Crystal & Space group & System & Theory & Remark & Result \\
\hline
Sr$_{2}$Cu$_{3}$ZnSb$_{4}$ & No. 115 & - & DFT-r2SCAN & - & Fermi-level DOS including spin-orbit effects 0.15 per eV per atom \\
HgCdTe2 & I-42d & electrons & r2SCAN with spin–orbit coupling & The undoped crystal's own electrons and holes change the coefficient by 10 μV/K or more up to 10¹⁸ per cm³ at 600 K and up to 10¹⁸ at 900 K, and the second set's often at heavier doping and lower temperature too. Those values hang on the gap, and on giving electrons and holes the same relaxation time. r2SCAN usually makes a gap too narrow. HSE06 gives these bands a gap of 0.48 eV & Seebeck coefficient α for a doping density of 1e+18/cm³ at 600 K -122 μV/K; Seebeck coefficient α for a doping density of 1e+19/cm³ at 600 K -77 μV/K \\
KV$_{2}$O$_{4}$(IO$_{3}$)$_{3}$ & No. 46 & - & DFT-HSE06 & - & calculated lowest direct bandgap 2.82 eV; calculated fundamental gap including spin–orbit effects 2.80 eV; calculated lowest direct bandgap including spin-orbit interaction 2.81 eV \\
Pd$_{5}$B & No. 8 & - & DFT-r2SCAN & - & R(450 nm) 58 %; R(550 nm) 62 %; R(633 nm) 65 %; R(650 nm) 66 % \\
KAgPaTe$_{3}$ & No. 63 & - & r2SCAN+rVV10 & - & 3p-projected electron count per K site in the occupied bands 6.0; band center ε_3p − E$_{VBM}$ of occupied K states -14.56 eV; 4d-projected electron count per Ag site in the occupied bands 9.8; band center ε_4d − E$_{VBM}$ of occupied Ag states -4.71 eV; 6d-projected electron count per Pa site in the occupied bands 2.6; 5f-projected electron count per Pa site in the occupied bands 1.9 \\
SrMgSe$_{2}$ & No. 166 & (0001) in-plane biaxial strain of +1.5% & PET-OMat-S (machine-learned potential) & - & strain energy 3.284 meV/atom; ⟨σ$_{∥}$⟩ (tension positive) 1.362 GPa \\
La$_{3}$BiO$_{3}$ & No. 12 & free holes & r2SCAN with spin–orbit coupling & The undoped crystal's own electrons and holes change the coefficient by 10 μV/K or more up to 10¹⁸ per cm³ at 600 K and up to 10¹⁹ at 900 K, and the second set's often at heavier doping and lower temperature too. Those values hang on the gap, and on giving electrons and holes the same relaxation time. r2SCAN usually makes a gap too narrow. HSE06 gives these bands a gap of 0.89 eV & Seebeck coefficient α for a doping density of 1e+18/cm³ at 900 K 386 μV/K; Seebeck coefficient α for a doping density of 1e+19/cm³ at 900 K 416 μV/K; Seebeck coefficient α for a doping density of 1e+20/cm³ at 900 K 271 μV/K; Seebeck coefficient α for a doping density of 1e+21/cm³ at 900 K 83 μV/K \\
GaVO3 & P63/mmc & - & r2SCAN+U & the magnetic order is undecided & largest site-resolved magnetic moment 1.62 Bohr magnetons; magnetization 0.45 T; energetic preference for ferromagnetism over the lowest-lying alternative ordering 0.0 meV per magnetic atom \\
BaCa$_{2}$Y$_{6}$O$_{12}$ & No. 174 & at 300 kelvin & DFT-r2SCAN & - & a-axis phonon thermal conductivity κ$_{ph}$ 2.3 W/mK; LTC along the b-axis 2.3 W/mK; lattice thermal conductivity along [001] 5.5 W/mK \\
Tl2UGeS4 & P2/m & - & r2SCAN+rVV10 & - & electron effective mass along b 1.6 m0; electron effective mass in a direction tilted 9 degrees from the perpendicular to the ab plane 2.0 m0; effective mass m$_{n}$* for electrons 9° away from the a axis 8.5 m0 \\
TlMgAlCl$_{6}$ & No. 149 & - & PET-OMat-S (machine-learned potential) & - & lowest zone-center optical phonon frequency (negative if imaginary) 37.08 cm-1 \\
AgMg$_{2}$AlTe$_{4}$ & No. 121 & Te monovacancy (VTe), at the allowed chemical potentials that minimize its formation energy & r2SCAN+rVV10 with HSE06 band edges & - & energy of formation for net charge +2 with the electron chemical potential at the VBM 1.15 eV; energy of formation for net charge +1 with the electron chemical potential at the VBM 2.44 eV; energy of formation for net charge 0 with the electron chemical potential at the VBM 2.65 eV; energy of formation for net charge -1 with the electron chemical potential at the VBM 4.55 eV; energy of formation for net charge -2 with the electron chemical potential at the VBM 7.05 eV; energy of formation for net charge -3 with the electron chemical potential at the VBM 10.58 eV \\